Calculated properties

Crystal  Space group  Theory  Result
monoclinic Mg₄GeSe₂S₃  Cm  r2SCAN  unit cell volume (Z = 2) 385.9 Å³
cubic RhCuZn₂  Fm3̄m  r2SCAN  volume of the unit cell (Z = 4) 206.6 Å³
tetragonal CoIr₂Al₂  I4/mmm  PBEsol  unit cell volume (Z = 2) 138.9 Å³
monoclinic ordered PdNiGe₀.₅Si₁.₅  Pm  SevenNet-l3i5 (machine-learned potential)  cell volume V 112.4 Å³; number of atoms in the cell 8
trigonal Hf₂TaC₃  P3̄m1  HSE06  cell volume 71.60 Å³; number of formula units Z 1
cubic FeO₂  Pa3̄  r²SCAN+U  unit cell volume 116.2 Å³; number of atoms in the cell 12; volume per atom 9.680 Å³
orthorhombic MgFe₃O₅  Cmcm  r²SCAN+U  conventional cell volume 358.6 Å³; number of atoms in the cell 36
hexagonal HfAuGa  P6̄2m  HSE06  unit cell volume (9 atoms) 163.5 Å³
monoclinic Mo₄Nb₂N₃  C2/m  PBE  cell volume 229.3 Å³; number of atoms in the cell 18
orthorhombic HfNiSi₂  Pmn2₁  PET-OMat-S (machine-learned potential)  conventional cell volume 113.7 Å³; number of formula units Z 2
orthorhombic BiInSb₂Te₆  Imm2  HISS  unit cell volume (20 atoms) 634.8 Å³
rhombohedral BiAuO₂  R3̄m  r2SCAN  cell volume (hexagonal axes) 221.0 Å³; number of formula units Z 3
GaBr2  C2/m  LDA  unit cell volume 345.9 Å³; number of atoms in the cell 12
orthorhombic KRb₃I₄  Cmmm  SevenNet-0 (machine-learned potential)  volume of the unit cell 815.7 Å³; number of formula units Z 2; volume per atom 50.98 Å³
tetragonal YHf₂Zr₆Al₃  P4mm  r2SCAN  unit cell volume 256.2 Å³; number of atoms in the cell 12; volume per atom 21.35 Å³
beryl (Be₃Al₂Si₆O₁₈)  -  HSEsol  unit cell volume 668.2 Å³; number of atoms in the cell 58
rhombohedral ordered Mg₀.₅Cd₀.₅S₀.₅Te₀.₅  R3m  r2SCAN  conventional cell volume (hexagonal axes) 695.7 Å³; number of atoms in the cell 24
Nb2SiTe4  P21/c  PBE  unit cell volume 405.7 Å³; number of formula units Z 2; volume per atom 28.98 Å³
rhombohedral InAlO₃  R3c  MACE-MPA-0 (machine-learned potential)  volume of the unit cell (hexagonal axes, Z = 6) 316.6 Å³
monoclinic NiGeS  Cc  r2SCAN  unit cell volume 194.8 Å³; number of atoms in the cell 12; volume per atom 16.23 Å³
hexagonal Sc₃Fe₃SiAs₂  P6̄2m  r2SCAN  unit-cell volume 139.8 Å³; number of formula units Z 1
BiAsO4  I41/a  SevenNet-0 (machine-learned potential)  unit cell volume (Z = 4) 314.6 Å³
TeSiO4  Cmmm  PBEsol  unit-cell volume (12 atoms) 131.5 Å³; volume per atom 10.96 Å³
monoclinic BaHBrCl  Pm  WC  unit-cell volume (8 atoms) 204.2 Å³
cubic Sc₂PdZn  Fm3̄m  r2SCAN  cell volume V (Z = 4) 290.7 Å³; volume per atom 18.17 Å³
rhombohedral Li₂Zn₂InSb  R3m  MACE-MPA-0 (machine-learned potential)  unit-cell volume (hexagonal axes, 18 atoms) 378.9 Å³
orthorhombic Au₃In₅Sb  Imm2  r2SCAN  volume of the unit cell 435.2 Å³; number of atoms in the cell 18
tetragonal ordered Ba₀.₅Sr₀.₅I₂  I4₁/amd  HSEsol  cell volume V (24 atoms) 1044 Å³
monoclinic AgCuBi₂S₂Te₂  C2  r²SCAN+D4  volume of the conventional unit cell (16 atoms) 468.8 Å³
orthorhombic Ba₂Au₃Ge  Pmm2  BEEF-vdW  cell volume V 176.5 Å³; number of atoms in the cell 6; volume per atom 29.42 Å³
tetragonal MnMo₇  P4/mmm  PET-OMat-S (machine-learned potential)  volume of the conventional unit cell (Z = 1) 121.7 Å³
tetragonal BaRhAl₆  P4/mmm  r2SCAN  cell volume (Z = 1) 163.7 Å³; volume per atom 20.46 Å³